Computed values

With r²SCAN+U+rVV10, we obtain for the zirconium vanadium oxide ZrVO₄ in P2/c a magnetic moment of 0.00 μB per formula unit.

With r²SCAN+rVV10, we obtain for monazite-type BiPO4 in P21/c a magnetic moment of 0.00 μB per formula unit.

With r²SCANh, we obtain for MnLiKAs₂O₆ in P2₁ a magnetic moment of 0.00 μB per formula unit.

With r²SCAN+U, we obtain for Ni₁₅Y₁₅PbTlO₅₆ in C2/m a magnetic moment of 0.00 μB per formula unit.

With DFT (PBEsol), we obtain for the ruthenium rhodium phosphide RuRhP in Pnma a magnetic moment of 0.00 μB per formula unit.

Calculations on the uranium plutonium oxide UPuO₄ in R3̄m with r²SCAN+U yield a magnetic moment of 6.0 μB per formula unit.

Calculations on NaSr₇Cu₄As₇O₃₂S in Pm with r²SCAN+U yield a magnetic moment of 0.00 μB per formula unit.

With r²SCAN+rVV10, we obtain for the lanthanum cobalt antimonide La₂CoSb₃ in P1̄ (remark: the magnetic order is undecided) a magnetic moment of 1.83 μB per formula unit.

Calculations on the vanadium tungsten molybdenum oxide V₄W₅Mo₃O₃₄ in P1 with r²SCAN+rVV10 yield a magnetic moment of 0.00 μB per formula unit.

Calculations on the Ti-Nb-Al compound Ti₄NbAl in Cmcm with r2SCAN meta-GGA yield a magnetic moment of 0.00 μB per formula unit.

Calculations on the lithium scandium chloride Li₃ScCl₆ in P6₃/mcm with r²SCAN+rVV10 yield a magnetic moment of 0.00 μB per formula unit.

With r2SCAN meta-GGA, we obtain for CuPSe4 in C2/c a magnetic moment of 0.00 μB per formula unit.

With r2SCAN meta-GGA, we obtain for the tungsten molybdenum boride WMoB₄ in Pmmn a magnetic moment of 0.00 μB per formula unit.

Calculations on LaCoSi2 in Cmcm with DFT (PBEsol) yield a magnetic moment of 0.40 μB per formula unit.

Calculations on Sr2Cu15Zn2 in R-3m with r2SCAN meta-GGA yield a magnetic moment of 0.00 μB per formula unit.

Calculations on CsFeZn3F9 in P-6c2 with r2SCAN meta-GGA (remark: another spin order may be lower) yield a magnetic moment of 4.00 μB per formula unit.